| Compound | Symmetry | Functional | Result |
|---|---|---|---|
| AgMnTi2 | P4/mmm | r²SCAN | energy above hull 33 meV/atom; cohesive energy 3.92 eV/atom; states at Fermi level 0.65 per eV per atom; unenhanced Sommerfeld coefficient 6.16 mJ/(mol K²); density 7.09 g/cm³ |
| ZnNi3Sr3 | Cmcm | r²SCAN | energy above hull 76 meV/atom; cohesive energy 3.01 eV/atom; states at Fermi level 0.59 per eV per atom; unenhanced Sommerfeld coefficient 9.73 mJ/(mol K²); density 5.28 g/cm³ |
| InTlH | P1 | r2SCAN+rVV10 | energy above hull 65 meV/atom; cohesive energy 2.39 eV/atom; states at Fermi level 0.23 per eV per atom; unenhanced Sommerfeld coefficient 1.62 mJ/(mol K²); density 7.49 g/cm³; formation energy with spin-orbit coupling 0.064 eV/atom |
| BiAu5Ag4 | P4/mmm | r²SCAN | energy above hull 62 meV/atom; cohesive energy 3.09 eV/atom; states at Fermi level 0.28 per eV per atom; unenhanced Sommerfeld coefficient 6.6 mJ/(mol K²); density 14.36 g/cm³; formation energy with spin-orbit coupling 0.014 eV/atom |
| Ni4TiZrHfAs4 | Pm | r²SCAN | energy above hull 23 meV/atom; cohesive energy 5.05 eV/atom; states at Fermi level 0.23 per eV per atom; unenhanced Sommerfeld coefficient 5.9 mJ/(mol K²); density 8.28 g/cm³; formation energy with spin-orbit coupling -0.796 eV/atom |
| Cu3Te4 | C2/m | r²SCAN | energy above hull 100 meV/atom; cohesive energy 2.94 eV/atom; states at Fermi level 0.52 per eV per atom; unenhanced Sommerfeld coefficient 8.61 mJ/(mol K²); density 7.51 g/cm³; formation energy with spin-orbit coupling 0.023 eV/atom |
| Sr8RhCu2 | C2/m | r2SCAN+rVV10 | energy above hull 85 meV/atom; cohesive energy 2.71 eV/atom; states at Fermi level 0.57 per eV per atom; unenhanced Sommerfeld coefficient 14.9 mJ/(mol K²); density 3.35 g/cm³ |
| AuCuTi4 | P4/mmm | r²SCAN | energy above hull 64 meV/atom; cohesive energy 4.58 eV/atom; states at Fermi level 0.46 per eV per atom; unenhanced Sommerfeld coefficient 6.60 mJ/(mol K²); density 7.78 g/cm³; formation energy with spin-orbit coupling -0.253 eV/atom |
| AlZnCu | P2_1/m | r²SCAN | energy above hull 68 meV/atom; cohesive energy 3.09 eV/atom; states at Fermi level 0.13 per eV per atom; unenhanced Sommerfeld coefficient 0.93 mJ/(mol K²); density 6.44 g/cm³ |
| Zn3Ag | P6_3/mmc | r²SCAN | energy above hull 8 meV/atom; cohesive energy 1.85 eV/atom; states at Fermi level 0.21 per eV per atom; unenhanced Sommerfeld coefficient 1.92 mJ/(mol K²); density 8.54 g/cm³ |
| U2W2C3 | C2/m | r²SCAN | energy above hull 129 meV/atom; cohesive energy 7.30 eV/atom; states at Fermi level 0.86 per eV per atom; unenhanced Sommerfeld coefficient 14.21 mJ/(mol K²); density 14.53 g/cm³; formation energy with spin-orbit coupling -0.225 eV/atom |
| Sc3Bi2Sb | Immm | r2SCAN+rVV10 | energy above hull 8 meV/atom; cohesive energy 4.37 eV/atom; states at Fermi level 0.16 per eV per atom; unenhanced Sommerfeld coefficient 2.22 mJ/(mol K²); density 7.12 g/cm³; formation energy with spin-orbit coupling -0.936 eV/atom |
| AlAu3Y | P2_1/m | r²SCAN | energy above hull 24 meV/atom; cohesive energy 4.31 eV/atom; states at Fermi level 0.34 per eV per atom; unenhanced Sommerfeld coefficient 4.00 mJ/(mol K²); density 12.12 g/cm³; formation energy with spin-orbit coupling -0.744 eV/atom |
| Au2La5Si2 | Cmce | r²SCAN | energy above hull 36 meV/atom; cohesive energy 4.74 eV/atom; states at Fermi level 0.86 per eV per atom; unenhanced Sommerfeld coefficient 18.36 mJ/(mol K²); density 7.43 g/cm³; formation energy with spin-orbit coupling -0.776 eV/atom |
| Ca6Au5Ge | Cmmm | r²SCAN | energy above hull 44 meV/atom; cohesive energy 3.58 eV/atom; states at Fermi level 0.48 per eV per atom; unenhanced Sommerfeld coefficient 13.7 mJ/(mol K²); density 7.63 g/cm³; formation energy with spin-orbit coupling -0.793 eV/atom |
| Ga4PdRuSc2 | Amm2 | r²SCAN | energy above hull 38 meV/atom; cohesive energy 4.40 eV/atom; states at Fermi level 0.63 per eV per atom; unenhanced Sommerfeld coefficient 12.00 mJ/(mol K²); density 7.16 g/cm³ |